Simulation summary

* ordered Cs0.5Rb0.5HCl2 (#97), at 0.5 GPa: HSE electron effective mass m* 0.43 m₀